compound	space group	method	remark	result
GdCoGa2	Cmmm	DFT-r2SCAN	-	net moment 0.00 μB/formula unit
IrCs3F7	P4/mbm, tetragonal	DFT-r2SCAN	-	magnetic moment 1.00 μB per formula unit
Bi2Mn4O17	P-1	r2SCAN+rVV10	-	net moment per formula unit 0.00 μB
VLi8O6	R-3, rhombohedral	DFT-PBEsol	-	total magnetic moment per formula unit 1.00 μB
C16 NiZr2	I4/mcm, tetragonal	HSEsol	-	net moment 0.00 μB/formula unit
TiF2 (titanium(II) fluoride)	Fm-3m, cubic	DFT-PBEsol	other calculations of this phase find no net moment	net moment per formula unit 2.00 μB
ZnEuP	P63/mmc, hexagonal	PBE+U	another spin order may be lower	magnetic moment 7.07 μB per formula unit
AlIrFe6	C2/m, monoclinic	DFT-HSE06	another spin order may be lower	total magnetic moment 18.22 μB per formula unit
Ru6LaDyC4	P6/mmm, hexagonal	DFT-r2SCAN	doubtful: the run may have ended in a false, metastable or unconverged electronic or spin state; another spin order may be lower	M_tot 4.83 μB per formula unit
Cu2Ba	I41/amd, tetragonal	DFT-r2SCAN	-	total spin moment per formula unit 0.00 μB
MgLi2SiTe2Se2	Pc, monoclinic	DFT-r2SCAN	-	magnetic moment 0.00 μB/formula unit
TaMoSeTe3	P3m1, trigonal	optB86b-vdW	-	total spin moment per formula unit 0.21 μB
Rb2Sn2S3	I213	r2SCAN+rVV10	-	total spin moment 0.00 μB per formula unit
Cd2SrTeO6	P21, monoclinic	r2SCAN+rVV10	-	total magnetic moment per formula unit 0.00 Bohr magnetons
Cu3V	Pm-3m, cubic	DFT-PBEsol	another spin order may be lower	magnetic moment 2.99 μB/formula unit
TlAl(CO3)2	R-3	DFT-r2SCAN	-	total spin moment 0.00 μB per formula unit
LaTe2 (lanthanum ditelluride)	P-3m1, trigonal	vdW-DF3-opt2	-	total magnetic moment 0.00 μB per formula unit
MoFeSi2	P21, monoclinic	DFT-PBEsol	-	magnetic moment per formula unit 0.33 μB
ZnCuPdFeBa2As4	Pccm, orthorhombic	DFT-r2SCAN	-	total magnetic moment 3.34 μB per formula unit
Fe4Ca2Si3As	Amm2, orthorhombic	DFT-r2SCAN	-	net moment per formula unit 0.00 μB
Zr4SiP3	P-6m2, hexagonal	DFT-PBEsol	-	magnetic moment 0.00 μB per formula unit
VCo	Pm-3m	DFT-r2SCAN	-	magnetic moment per formula unit 1.97 μB
MoW2V	Fm-3m, cubic	DFT-r2SCAN	-	magnetic moment 0.00 μB/formula unit
SmTe2 (samarium ditelluride)	I4/mmm, tetragonal	DFT-PBE	4f moments left out	total magnetic moment 0.00 μB per formula unit